BaTiOF4 (No. 57) by DFT-r2SCAN => electrons per atom (filled shells, F 2p) 5.7, band centre from the valence band top (filled shells, F 2p) -2.45 eV
rubidium sodium titanium oxide (Rb2Na2TiO4) (No. 121) by DFT-r2SCAN => bulk modulus 32 GPa
NaScTiSnO6 (R3) by WC => theoretical band gap 3.4 eV
VHP2O7 (No. 4) by r2SCAN+U shifted to the HSE06 gap => onset of direct absorption at 1 per μm 3.22 eV, theoretical onset above band gap 0.04 eV, onset of direct absorption at 10 per μm 5.75 eV, direct absorption at 589 nm 0.00 per μm, efficiency of an ideal solar cell 0.5 μm thick by direct absorption 2.2 %
CoPtF6 (R-3) by r2SCAN+U => bulk modulus 42 GPa
strontium copper manganese sulfide (SrCuMnS3) (No. 11) by DFT-r2SCAN => field gradient Vzz (Sr) 1.75 ×10²¹ V/m², field gradient's asymmetry (Sr) 0.90, quadrupole coupling size (Sr) 12.9 MHz, highest NQR line (Sr) 2.00 MHz, field gradient Vzz (Cu) 1.63 ×10²¹ V/m², field gradient's asymmetry (Cu) 0.72
cadmium mercury zinc sulfide (CdHgZn2S4) (No. 121), uniaxially strained by +1% along [001] by DFT-PBEsol => volume 22 Å³ per atom
C4H4Cl2 (No. 2) by GW (G0W0 from r2SCAN) => theoretical smallest direct gap 5.623 eV
Y2(CN2)3 (No. 12), P replacing N, 4i site, fractional coordinates 0.01, 0, 0.24, in equilibrium with the competing phases the host would decompose into by r2SCAN with HSE06 band edges (remark: further charges may be stable) => formation energy with Fermi level at valence band top (charge +4) 1.57 eV, formation energy with Fermi level at valence band top (charge +3) 2.12 eV, formation energy with Fermi level at valence band top (charge +2) 1.96 eV, formation energy with Fermi level at valence band top (charge +1) 3.00 eV, formation energy with Fermi level at valence band top (charge 0) 4.16 eV
barium aluminum arsenide (Ba4AlAs4) (No. 137) by r2SCAN+rVV10 => resistivity times mean free path along worst axis 36.2 ×10⁻¹⁶ Ω m²
Ga2B2N3P (No. 160) by MS-PBEl => density of states within about 0.2 eV of the Fermi level 0.152 states/eV per atom
BaPd2Al9 intermetallic (No. 191), neutral antisite Al on the Pd sublattice, vs. pure elements, 24 atoms/cell by DFT-HSE06 (remark: doubtful: it includes the strain energy of another functional's geometry) => defect formation energy 3.9 eV
TiIrAl5 intermetallic (No. 123) by DFT-PBEsol => lowest optical phonon at the zone centre (negative if imaginary) 142.4 cm⁻¹, resistivity from phonons at 300 K (in the basal plane) 19.37 μΩ cm, resistivity from phonons at 300 K (along c) 24.71 μΩ cm, electron-phonon coupling constant λ 0.466, electrons' mean free path at 300 K 7.170 nm
AlInTeS5 (No. 1), using the InGaTeS5 cell parameters by DFT-HSE06 => lowest optical phonon at the zone centre (negative if imaginary) 33.71 cm⁻¹
manganese tin sulfide (MnSnS2) (No. 166) by DFT-r2SCAN => plasma frequency 4.95 eV, rms Fermi velocity 6.67 ×10⁵ m/s, resistivity times mean free path 15.1 ×10⁻¹⁶ Ω m², lowest plasma frequency 3.75 eV, highest plasma frequency 5.45 eV, resistivity times mean free path along best axis 13.5 ×10⁻¹⁶ Ω m²
Cs2TlSbF6 (No. 146) by DFT-r2SCAN => mean electron mass 0.80 electron masses